First-principles data

Task: estimate the DFT-r2SCAN result for V6AlGe (space group Pm-3, No. 200) (remark: the magnetic order is undecided).
Answer: net magnetic moment μ 0.3 μB/atom

Task: estimate the DFT-r2SCAN result for MgAlF6 (space group Fm-3m, No. 225).
Answer: net magnetic moment μ 0.1 μB/atom